crystal, space group, theory, result
MnFeAs₂, C2/m, r2SCAN meta-GGA, unit cell volume 128.4 Å³; number of atoms in the cell 8; volume per atom 16.05 Å³
PbBiAlTe4, P-3m1, r²SCAN+rVV10, volume of the unit cell 487.5 Å³; number of formula units Z 2